DFT results

| formula | space group | functional | calculated E$_g$ [eV] |
|---|---|---|---|
| triclinic silver bismuth sulfide AgBi$_3$S$_6$ | P-1 | HISS | 0.0 |
| monoclinic manganese platinum telluride MnPt$_2$Te$_6$ | C2/m | HSE | 0.0 |
| tetragonal NaTi$_2$SbO$_6$ | P4mm | HSE | 3.2 |
| orthorhombic CoNi intermetallic | Pnma | HSE03 | 0.0 |